First-principles data

Ti4BaO6 [Pmm2, #25] by HSE06 -> calculated electronic band gap 0.30 eV
wurtzite AlN [P63mc], C on N's site next to Ga on Al's site by HSE06 -> complex binding energy (positive means attraction) for E_F at midgap 0.26 eV, complex binding energy (positive means attraction) for E_F at the CBM 0.26 eV, complex binding energy (positive means attraction) for neutral defects 0.23 eV
2H-tungsten diselenide [P6_3/mmc, #194], V_W–V_W center by r²SCAN -> complex binding energy (positive means attraction) for V_W^{×} + V_W^{×} → (V_W-V_W)^{×} 2.25 eV, complex binding energy (positive means attraction) for V_W′ + V_W′ → (V_W-V_W)′′ 1.76 eV
(110)-oriented HgTlAsS3 surface [Cmce, #64], top layer Tl, then S and 2 S, from the bulk band edges by r2SCAN+rVV10 -> surface electron affinity 4.02 eV
La6AsSe3S2 [C2/m, #12] by r2SCAN+rVV10 -> plasma frequency ω_p 3.68 eV, Fermi-surface rms average of v_F 5.44 ×10⁵ m/s, ρ_0 × λ 20.9 ×10⁻¹⁶ Ω m², min. plasma freq. 3.04 eV, ħω_p (max) 4.00 eV, resistivity × MFP along the best axis 17.9 ×10⁻¹⁶ Ω m²
Co2LaAsN [Cmcm, #63] by r²SCAN -> atomic volume 14.6 Å^3/atom
GaPd2Tb [Pnma, #62] by r²SCAN -> stiffness matrix element C44 34.9 GPa, stiffness matrix element C55 45.0 GPa, stiffness matrix element C66 41.4 GPa
PtSe4 [P2_1/c, #14], p-type conduction by r2SCAN+SOC (remark: The undoped crystal's own electrons and holes change the coefficient by 10 μV/K or more up to 10²¹ per cm³ at 300 K, up to 10²¹ at 600 K and up to 10²¹ at 900 K, and the second set's often at heavier doping and lower temperature too. Those values, of which some even have their sign reversed, hang on the overlap, and on giving electrons and holes the same relaxation time. r2SCAN can close a real gap. HSE06 gives these bands no gap) -> thermoelectric power (TEP) at 600 K with doping of 1e+18 per cubic centimetre -15 μV/K, thermoelectric power (TEP) at 600 K with doping of 1e+19 per cubic centimetre -15 μV/K, thermoelectric power (TEP) at 600 K with doping of 1e+20 per cubic centimetre -12 μV/K, thermoelectric power (TEP) at 600 K with doping of 1e+21 per cubic centimetre 19 μV/K
(0001)-oriented Be3SiS5 surface [P6_3mc, #186] by r²SCAN (remark: may be polar) -> surface energy per unit area 0.30 J m⁻²
GaSc4N5 [I-4m2, #119] by PET-OMAD-S+D3(BJ) (machine-learned potential) -> ΔH_f -1.54 eV per atom
Zn2CaRb2S4 [C2/m, #12], neutral V_S (3-fold site), calculated in a cell of 36 atoms by HSE06 -> calculated widest DOS gap near the Fermi level E_F 2.498 eV, calculated HOMO-LUMO energy gap ΔE_HL 2.498 eV
InZrSe [P4/nmm, #129] by LDA -> ΔH_f -0.87 eV per atom
Ru6Ta5Zr [P2/m, #10] by r²SCAN -> EFG tensor eigenvalue V_zz for Zr 1.85 ×10²¹ V/m², EFG asymmetry parameter η at the Zr site 0.72, Zr NQCC (absolute value) 7.89 MHz, Zr NQR frequency ν_NQR (highest line) 2.18 MHz
Zn2SiF8 [C2/m] by r²SCAN -> energy above the hull (EAH) 65 meV/atom, energy of cohesion 4.24 eV per atom, D_calc 4.35 g/cc
(110)-oriented Al20Cr2Y surface [Fd-3m, #227], top layer a half layer of CrAl, then 2 Al by r²SCAN -> outward relaxation of surface Cr atoms relative to the slab center 0.03 Å, outward relaxation of surface Al atoms relative to the slab center -0.32 Å
Sn3CdCs2Se8 [P2_12_12_1, #19], Li_Cd by HSE06 (remark: further charges may be stable) -> ε(0/-1) − E_v 0.62 eV, E_c − ε(0/-1) 1.40 eV
β-Al1.25In0.5Ga0.25O3/β-AlIn0.25Ga0.75O3 on β-Ga2O3(−201) by a dielectric-dependent hybrid+SOC -> conduction band step from β-Al1.25In0.5Ga0.25O3 to β-AlIn0.25Ga0.75O3 -0.016 eV, calculated E_g(β-Al1.25In0.5Ga0.25O3) 5.586 eV, calculated E_g(β-AlIn0.25Ga0.75O3) 5.746 eV
W2Cr5 [I4/mmm, #139] by PET-OMat-S (machine-learned potential) -> atomic volume 13.0 Å^3/atom
SiAsTe3 [R-3, #148], I_Te by HSE06 (remark: further charges may be stable) -> ε(+1/-1) − E_v 1.00 eV, E_c − ε(+1/-1) 0.03 eV
brannerite-type copper metavanadate [C2/m, #12] by r²SCAN -> effective hole mass parallel to b 3.0 m0, hole mass 24° off the ab-plane normal 9.9 m0
Ga6Pd4Ba [P-6m2, #187] by r2SCAN, for the best-conducting or the mean polarisation (remark: above a zero of ε1 at 3.07 eV that is too damped to count) -> lowest plasmon resonance energy (max-conductivity or avg. polarization) 12.66 eV
HfSc2Li3S6 [C2/m, #12] by r²SCAN -> nearest-neighbour bond length d(Hf–S) 2.56 Å, nearest-neighbour bond length d(Sc–S) 2.59 Å, nearest-neighbour bond length d(Li–S) 2.62 Å
IrCoAgF6 [P-31c, #163], 300 K by r2SCAN+U -> third-order force as a percentage of the second-order force for classical thermal displacements 20, 4ph percentage of the scattering rate of heat-carrying modes 14, coherences' conductivity κ_C as a percentage of total lattice thermal conductivity 18
Ga4PdRhSc2 [Amm2, #38] by r²SCAN -> bare intraband plasma frequency ħω_p 4.52 eV, smallest principal value of unscreened ħω_p 3.98 eV, lowest plasmon energy ħω_pl 14.42 eV, −ε′/ε″ (633 nm) 0.11, solar absorptance of an opaque sample 43 %, visible transmittance T_vis at a film thickness of 10 nm 30 %